Within PBE+D3(BJ), tetragonal ZrS₂ (P4₂/nmc) is found to have a conventional cell volume (Z = 2) of 120.8 Å³.
monoclinic Hf₂PTe₂ (C2/m) was studied in HSE06+D3(BJ), where its unit cell volume equals 229.5 Å³, its number of formula units Z equals 2 and its volume per atom equals 22.95 Å³.
trigonal Li₃YAs₂ (P3̄m1) was studied in HSE, where its cell volume V (Z = 1) equals 104.0 Å³.
Within optB88-vdW, tetragonal YTaO₄ (P4̄m2) is found to have a conventional cell volume of 68.79 Å³ and a number of atoms in the cell of 6.
triclinic B₆AsP₃Sb₂ (P1) was studied in r²SCAN, where its unit-cell volume equals 166.8 Å³ and its number of formula units Z equals 1.
Within GGA-PBE, B6P (R-3m) is found to have a volume of the unit cell (hexagonal axes) of 369.0 Å³ and a number of formula units Z of 6.
Within LAK, monoclinic K₅SiP₃ (P2₁/c) is found to have a unit cell volume (36 atoms) of 1012 Å³.
Within GGA-PBE, rock-salt SnTe is found to have a cell volume V (Z = 4) of 263.0 Å³.
Within r²SCAN, LaIn2Ge2 (P-3m1) is found to have a unit cell volume (5 atoms) of 130.7 Å³.
rhombohedral CdGeS₂ (R3̄m) was studied in HSE06+D3, where its volume of the conventional unit cell (hexagonal axes, Z = 3) equals 231.8 Å³.
rhombohedral Ta₆Au₅C₄ (R3̄m) was studied in r²SCAN, where its unit cell volume (hexagonal axes) equals 647.6 Å³, its number of atoms in the cell equals 45 and its volume per atom equals 14.39 Å³.
Within r²SCAN, rhombohedral MoPd₃ (R3̄m) is found to have a unit cell volume (hexagonal axes) of 179.7 Å³ and a number of atoms in the cell of 12.
monoclinic Mg₂Ge₂PBi₃ (C2) was studied in GGA-PBEsol, where its unit cell volume (Z = 2) equals 485.3 Å³ and its volume per atom equals 30.33 Å³.
Within GGA-PBEsol, monoclinic InAl₂C (C2/m) is found to have a unit cell volume (Z = 2) of 126.6 Å³.
orthorhombic CrAsO₄ (Pnma) was studied in r2SCAN+U, where its unit cell volume (Z = 4) equals 269.8 Å³.
Within r2SCAN+rVV10, Ba2PmPaS6 (P21/c) is found to have a cell volume (Z = 2) of 566.0 Å³.
orthorhombic Sc₆NiAg₂ (Amm2) was studied in r²SCAN, where its volume of the unit cell (Z = 2) equals 379.1 Å³.
tetragonal TiGe₂ (I4/mmm) was studied in HSE, where its cell volume equals 95.20 Å³ and its number of atoms in the cell equals 6.
Within MACE-MPA-0 (machine-learned potential), tetragonal Zr₂NbAu (P4/mmm) is found to have a unit cell volume of 81.15 Å³ and a number of atoms in the cell of 4.
Within LDA, tetragonal In₂AlP₂As (I4̄m2) is found to have a volume of the unit cell (Z = 2) of 287.2 Å³ and a volume per atom of 23.94 Å³.
Within r²SCAN, trigonal Au₄CuAgSn₆ (P3m1) is found to have a conventional cell volume of 267.1 Å³ and a number of formula units Z of 1.
Within GGA-PBEsol, hexagonal Cr₃N (P6₃22) is found to have a cell volume (8 atoms) of 79.04 Å³.
hexagonal BaI₂ was studied in PET-MAD-S 1.6+D3(BJ) (machine-learned potential), where its unit-cell volume equals 371.8 Å³ and its number of atoms in the cell equals 9.
tetragonal CaCuZnMnSe₄ (P4/nmm) was studied in r²SCAN, where its conventional cell volume equals 354.2 Å³ and its number of atoms in the cell equals 16.